DFT results

We ran r2SCAN+rVV10 shifted to the HSE06 gap on K2ZnSn2Se6 (#130) and found that its refractive index at 589 nm (E ⊥ c) is 2.45 and its index of refraction along c at a wavelength of 589 nm is 2.78. When crystalline V3AlN4 on amorphous HfO2 is calculated with r2SCAN with HSE06 band edges (remark: a learned potential made the glass; doubtful), the Schottky barrier to the valence band is 3.967 eV.